Simulation summary

Within DFT (r2SCAN), BaRh6Sb4 (No. 187) is found to have a volume of the conventional unit cell of 207.4 Å³ and a number of formula units Z of 1.
cubic AgIn5S8 was studied in PET-OMAD-S (machine-learned potential), where its volume of the conventional unit cell (Z = 4) equals 1265 Å³.
Within PET-MAD-S 1.6+D3(BJ) (machine-learned potential), AgF6FrSn (No. 149) is found to have a volume of the conventional unit cell of 197.9 Å³ and a number of formula units Z of 1.
Within DFT (r2SCAN), Cs2I6O18Zr (No. 148) is found to have a volume of the conventional unit cell (hexagonal axes) of 1441 Å³ and a number of formula units Z of 3.
Cd4HgSeTe4 (No. 44) was studied in DFT (PBEsol), where its volume of the conventional unit cell equals 659.7 Å³, its number of formula units Z equals 2 and its volume per atom equals 32.98 Å³.
Within DFT (r2SCAN), AlIn2 (No. 147) is found to have a volume of the conventional unit cell of 1645 Å³, a number of atoms in the cell of 72 and a volume per atom of 22.85 Å³.
Ta2NbB6 (P6/mmm) was studied in DFT (r2SCAN), where its volume of the conventional unit cell (9 atoms) equals 82.35 Å³.
4H-barium manganite was studied in DFT (PBE), where its volume of the conventional unit cell (20 atoms) equals 257.6 Å³.